AgMn₂Br₆ [#162] by r2SCAN+U+rVV10 => Ag atomic magnetic moment μ(Ag) -0.16 Bohr magnetons, Mn atomic magnetic moment μ(Mn) 4.43 Bohr magnetons, Br atomic magnetic moment μ(Br) -0.03 Bohr magnetons
KNa₂PuBr₆ [#146] by r2SCAN+U => Pu atomic magnetic moment μ(Pu) 4.82 Bohr magnetons
CrFe₁₄Ir [#65] by r2SCAN meta-GGA => Cr atomic magnetic moment μ(Cr) -2.80 Bohr magnetons, Ir atomic magnetic moment μ(Ir) 0.70 Bohr magnetons
MnIrGe₂ [#59] by r2SCAN meta-GGA => Mn atomic magnetic moment μ(Mn) 3.24 Bohr magnetons, Ir atomic magnetic moment μ(Ir) 0.12 Bohr magnetons
U₃ScSb₅ [#193] by r2SCAN+rVV10 => U atomic magnetic moment μ(U) 2.49 Bohr magnetons, Sc atomic magnetic moment μ(Sc) -0.08 Bohr magnetons
Pd₃Pt₄In [#139] by r2SCAN meta-GGA => Pt atomic magnetic moment μ(Pt) 0.10 Bohr magnetons
Sc₃Ni₈Pt [#160] by r2SCAN meta-GGA => Pt atomic magnetic moment μ(Pt) 0.07 Bohr magnetons
ZrTiFe2 [P4/mmm] by r2SCAN meta-GGA => Zr atomic magnetic moment μ(Zr) -0.56 Bohr magnetons, Ti atomic magnetic moment μ(Ti) -0.99 Bohr magnetons, Fe atomic magnetic moment μ(Fe) 2.05 Bohr magnetons
Zr2Ti4Zn3N3 [C2/c] by r2SCAN meta-GGA => Zr atomic magnetic moment μ(Zr) 0.10 Bohr magnetons
V₅Cr₄Mn [#123] by r2SCAN meta-GGA => Mn atomic magnetic moment μ(Mn) 2.19 Bohr magnetons
NaCd₂PuO₆ [#146] by r2SCAN+U => Pu atomic magnetic moment μ(Pu) 1.30 Bohr magnetons
NaSr2PuO6 [P21/c] by r2SCAN+U => Pu atomic magnetic moment μ(Pu) 1.23 Bohr magnetons